{"compound": "Zn-Sn compound Zn₃Sn", "space_group": "P1̄, #2", "method": "r2SCAN meta-GGA", "energy above the convex hull [meV/atom]": 120, "cohesive energy E_c [eV per atom]": 1.80, "electronic density of states at the Fermi level N(E_F) [per eV per atom]": 0.25, "γ_bare [mJ/(mol K²)]": 2.40, "D_calc [g/cm3]": 7.14, "ΔE_f with SOC [eV per atom]": 0.121}
{"compound": "Ti2C", "space_group": "Fd-3m", "method": "r2SCAN meta-GGA", "constant-volume heat capacity at 50 K [J/(mol K)]": 3.9, "constant-volume heat capacity at 100 K [J/(mol K)]": 19.5, "constant-volume heat capacity at 200 K [J/(mol K)]": 43.5, "constant-volume heat capacity at 298 K [J/(mol K)]": 56.1, "constant-volume heat capacity at 600 K [J/(mol K)]": 69.0, "constant-volume heat capacity at 1000 K [J/(mol K)]": 72.6}